DFT results

When Yb₂CdS₄ thiospinel is calculated with PBE0 (remark: in its own antiferromagnetic order), the net moment is 0.00 μB per formula unit.
We ran r2SCAN+rVV10 on PbCdBr₃ [R-3, No. 148] and found that its magnetic moment per formula unit is 0.00 μB.
When Gd₂LaCo₂ [R-3, No. 148] is calculated with PBE+U (remark: another spin order may be lower), the total spin moment per formula unit is 14.46 μB.
When Rb₃CdFe₂F₉ [C2, No. 5] is calculated with r2SCAN+U, the total spin moment is 0.00 μB per formula unit.
When Nb₆InBi [Pm-3, No. 200] is calculated with r2SCAN+rVV10, the net magnetic moment per formula unit is 0.73 μB.
We ran r²SCAN on Cu₂CdGeTe₃Se [Cm, No. 8] and found that its total magnetic moment is 0.00 μB/formula unit.
When CsPb₂Br₅ [P2₁/c, No. 14] is calculated with r2SCAN+rVV10, the total spin moment is 0.00 μB/formula unit.
We ran r2SCAN+U on BaMnV₂O₈ [C2/c, No. 15] (remark: the magnetic order is undecided) and found that its net magnetic moment is 3.0 μB/formula unit.
We ran r2SCAN+rVV10 on CdGa₄Sb₄S [R3m, No. 160] and found that its total magnetic moment is 0.00 μB per formula unit.
We ran r²SCAN on WCrAs2Cl2 [P-6m2] (remark: another spin order may be lower) and found that its total spin moment is 1.43 μB/formula unit.
We ran r²SCAN on silver metagermanate [Aem2, No. 39] and found that its net moment is 0.00 μB/formula unit.
We ran r²SCAN on KNaGdScS4 [P21/m] (remark: the magnetic order is undecided) and found that its total spin moment per formula unit is 7.00 μB.
When V₂AgTe₄ [P3m1, No. 156] is calculated with r2SCAN+rVV10 (remark: another spin order may be lower), the net moment is 3.00 μB per formula unit.
When CrWSb₄ [I422, No. 97] is calculated with SCAN (remark: another spin order may be lower), the magnetic moment is 3.19 μB/formula unit.
We ran PBE on LaMo6S8 [R-3] and found that its net magnetic moment is 0.00 μB/formula unit.
We ran rVV10 on ZrTaNbMoS₈ [Pmm2, No. 25] (remark: another spin order may be lower) and found that its magnetic moment is 0.95 μB/formula unit.
When Mg₂VO₃ [C2/m, No. 12] is calculated with r²SCAN, the net magnetic moment is 0.00 μB per formula unit.
We ran r²SCAN on Lu₂Pd₂Pb [P4/mbm, No. 127] and found that its total magnetic moment per formula unit is 0.00 μB.
We ran r2SCAN+U on LiVTc2O6 [R3] and found that its net magnetic moment is 2.0 μB/formula unit.
When HgMn3S2Te2 [Cm] is calculated with PBEsol, the magnetic moment is 0.00 μB per formula unit.
When rubidium aluminium sulfate [P-3m1, No. 164] is calculated with r2SCAN0, the total magnetic moment per formula unit is 0.00 μB.
When Mo₃Cr₂B [P4₁32, No. 213] is calculated with PBE, the magnetic moment is 0.00 μB/formula unit.
When TaNbRuCo₃ [R3m, No. 160] is calculated with SCAN+rVV10 (remark: doubtful; another spin order may be lower), the total spin moment is 4.87 μB per formula unit.
When Zr₅InPb₃ [P6₃/mcm, No. 193] is calculated with r²SCAN, the total spin moment is 0.00 μB/formula unit.
We ran r²SCAN on Ba₂V₃O₉ [P2₁, No. 4] (remark: other calculations of this phase find no net moment) and found that its total magnetic moment is 1.00 μB per formula unit.
We ran r2SCAN+rVV10 on AsTeO₄Br [I4/mmm, No. 139] and found that its total spin moment is 0.00 μB/formula unit.
We ran r²SCAN on NaSrPt₂H₆ [P4/mmm, No. 123] and found that its total magnetic moment is 0.00 μB/formula unit.
When MnTcBr₆ [P312, No. 149] is calculated with r2SCAN+U+rVV10, the total spin moment is 0.00 μB/formula unit.
We ran r²SCAN on Fe₂Co₃ [I4/mmm, No. 139] and found that its total magnetic moment is 11.28 μB per formula unit.
We ran MS2 on Na₇Co₂O₆ [C2/c, No. 15] (remark: in its own antiferromagnetic order) and found that its magnetic moment is 0.00 μB/formula unit.
We ran r2SCAN+rVV10 on NbVO₅ [P4, No. 75] and found that its total spin moment is 0.00 μB per formula unit.
We ran r²SCAN on Ti₂TaO₂N [Pmm2, No. 25] and found that its magnetic moment per formula unit is 0.00 μB.